r2SCAN predicts that orthorhombic chromium monoboride has a C11 of 543 GPa, a C12 of 143 GPa, a C13 of 150 GPa, a C22 of 616 GPa, a C23 of 124 GPa and a C33 of 577 GPa.

r2SCAN gives B2S3 in Cmc21 (+1% uniaxial strain along [100]) a lowest zone-center optical phonon frequency (negative if imaginary) of 160.6 cm⁻¹, an orientationally averaged electronic relative permittivity εr,∞ of 6.663 and a static refractive index n(0) averaged over directions of 2.581.

r2SCAN+rVV10 gives Na2(HPO3F)2·5H2O in C2/c a shear modulus μ of 10.8 GPa, an elastic modulus of 28.2 GPa, a Poisson's ratio (μ) of 0.30, a ρ of 1.94 g cm⁻³, a bulk modulus under hydrostatic loading of 21.1 GPa and a universal elastic anisotropy index of 0.96.

r2SCAN gives NdAgAs2 in Pnma a mean Nd Bader volume of 19.7 Å^3, a mean Ag Bader volume of 18.1 Å^3 and a mean As Bader volume of 24.9 Å^3.

r2SCAN predicts that Zr3Co34Ga33 in P4/m has a total magnetic moment per atom of 0.00 μB per atom.

revPBE+D3 gives Pb2Nb2O3(SeO3)4 in C2/c (remark: D3 may have made this false) an E_f of -1.38 eV/atom.

MACE-MPA-0 (machine-learned potential) predicts that ScIn2AlN4 in R3m has an E_f of -0.59 eV/atom.

vdW-DF3-opt1 gives Co(Pd) (8-fold site) in Ti3Pd4 in R-3 (1/16 substitution) a DOS within ~0.4 eV of EF of 1.084 states/eV per atom.

r2SCAN with HSE06 band edges gives Va(Al) in β-Ca3Al2N4 an unpaired-electron count n_unp at a net charge of +3 of 0.00, an unpaired-electron count n_unp at a net charge of +2 of 1, an unpaired-electron count n_unp at a net charge of -1 of 2, an unpaired-electron count n_unp at a net charge of -2 of 1 and an unpaired-electron count n_unp at a net charge of -3 of 0.00.

r2SCAN gives LiYPtGe2 in I-4m2 an Y 4d projected DOS at the Fermi level (states/eV per Y atom) of 0.52, a Pt 5d projected DOS at the Fermi level (states/eV per Pt atom) of 0.24, a Ge 4s projected DOS at the Fermi level (states/eV per Ge atom) of 0.026 and a Ge 4p projected DOS at the Fermi level (states/eV per Ge atom) of 0.27.

r2SCAN with spin–orbit coupling predicts that n-type carriers in YAsS in Pnma (remark: The undoped crystal's own electrons and holes change the coefficient by 10 μV/K or more up to 10¹⁹ per cm³ at 300 K, up to 10²⁰ at 600 K and up to 10²⁰ at 900 K, and the second set's often at heavier doping and lower temperature too. Those values hang on the gap, and on giving electrons and holes the same relaxation time. r2SCAN usually makes a gap too narrow) has a Seebeck coefficient α for a doping density of 1e+18/cm³ at 900 K of -71 uV/K, a Seebeck coefficient α for a doping density of 1e+19/cm³ at 900 K of -91 uV/K, a Seebeck coefficient α for a doping density of 1e+20/cm³ at 900 K of -162 uV/K and a Seebeck coefficient α for a doping density of 1e+21/cm³ at 900 K of -71 uV/K.

HSE06 predicts that Ge3P4 in P-43m has a calculated smallest valence-to-conduction band separation at the same k-point of 0.82 eV and a calculated band gap with SOC of 0.77 eV.

r2SCAN gives Sr4RuO6 in R-3c (300 K) a frequency ω at which the normalized cumulative κL reaches 50% of 65 cm⁻¹ and a frequency ω at which the normalized cumulative κL reaches 90% of 203 cm⁻¹.

r2SCAN+rVV10 predicts that Rb2CaUSe4 in P2/m has a 300 K effective density of valence-band states NV of 8.6e+19 cm⁻³, an energy offset ΔE to the next same-spin valence band of 0.37 eV and a ΔE to VB top of opposite spin of 1.17 eV.

r2SCAN gives YRh5Si2 in Immm a real permittivity ε′ at 633 nm of -4.9 and an imaginary part of the dielectric function at 633 nm of 20.

r2SCAN with spin–orbit coupling gives Zr2CoH5 in P4/ncc an orbital contribution to the Co magnetic moment with spins oriented along the c axis of 0.042 μ_B, a local orbital moment on Zr for spin quantisation along the a axis of -0.001 μ_B and a local orbital moment on Co for spin quantisation along the a axis of 0.049 μ_B.